{"compound": "orthorhombic PbCsF3", "space_group": "Amm2", "experimental value": "PbCsF3 (Pm-3m): density = 6 g/cm³", "method": "r²SCAN+rVV10", "density [g/cm³]": 6.06, "energy above competing phases [meV/atom]": 16, "cohesive energy [eV/atom]": 4.04}
{"compound": "tetragonal Ru4NiCo", "space_group": "P4/mmm", "method": "DFT-r2SCAN", "density [g/cm³]": 11.53, "mean distance to the nearest neighbour [Å]": 2.587, "lattice constant a [Å]": 2.626, "lattice constant c [Å]": 10.90, "mean distance from the Ru site to its 12 nearest neighbours [Å]": 2.611}
{"compound": "(In2O3)0.46(ZnO)0.321(HfO2)0.117(SnO2)0.102 glass", "method": "r²SCAN+rVV10", "remark": "a learned potential made the glass", "density [g/cm³]": 6.930, "Young's modulus [GPa]": 114.032, "mean coordination of the cations": 5.413, "mean bond length [Å]": 2.119, "formation energy [eV/atom]": -1.932}
{"compound": "orthorhombic Al2CaO4", "space_group": "Pna21", "experimental value": "Al2CaO4 (orthorhombic): density = 2.98 g/cm³ (single crystal)", "method": "DFT-r2SCAN", "density [g/cm³]": 3.06, "energy above competing phases [meV/atom]": 13, "cohesive energy [eV/atom]": 6.26}
{"compound": "Sc8SbSi7O28", "space_group": "Cm", "method": "DFT-PBEsol", "density [g/cm³]": 3.64, "energy above competing phases [meV/atom]": 57}
{"compound": "tetragonal MgCa4S5", "space_group": "I4/m", "method": "DFT-r2SCAN", "density [g/cm³]": 2.60, "energy above competing phases [meV/atom]": 31, "cohesive energy [eV/atom]": 4.75}
{"compound": "rhombohedral Bi2GeS4", "space_group": "R3m", "method": "r²SCAN+rVV10", "density [g/cm³]": 5.96, "energy above competing phases [meV/atom]": 93, "cohesive energy [eV/atom]": 3.38}
{"compound": "Mg2NiTe3", "space_group": "P6322", "method": "DFT-PBEsol", "remark": "not the ground state; doubtful", "density [g/cm³]": 5.893, "mean distance to the nearest neighbour [Å]": 2.827, "lattice constant a [Å]": 7.101, "lattice constant c [Å]": 6.326, "mean distance from Mg to its 6 nearest neighbours [Å]": 2.868, "mean distance from Ni to its 6 nearest neighbours [Å]": 2.807}
{"compound": "tetragonal Al3Ga4CuLa2", "space_group": "P-4m2", "method": "DFT-r2SCAN", "density [g/cm³]": 5.85}
{"compound": "SrAg4Sb2", "space_group": "R-3m", "method": "r²SCAN+rVV10", "density [g/cm³]": 7.86, "energy above competing phases [meV/atom]": 16, "cohesive energy [eV/atom]": 3.24, "states at Fermi level [per eV per atom]": 0.14}
{"compound": "cubic Co4VTi", "space_group": "F-43m", "method": "DFT-r2SCAN", "density [g/cm³]": 7.598, "mean distance to the nearest neighbour [Å]": 2.478, "lattice constant a [Å]": 6.638, "mean distance from the V site to its 16 nearest neighbours [Å]": 2.782}
{"compound": "trigonal RuLaN2", "space_group": "P3121", "method": "DFT-r2SCAN", "density [g/cm³]": 7.363, "mean distance to the nearest neighbour [Å]": 2.060, "lattice constant a [Å]": 5.335, "lattice constant c [Å]": 7.356, "mean distance from the Ru site to its 4 nearest neighbours [Å]": 1.961}